Computed values

Q: What does Meep, on r²SCAN give for Nb5Se4 (No. 87)?
A: The wire-grid extinction ratio at 365 nm is 26.5 dB and the wire-grid transmittance at 365 nm is 65 %.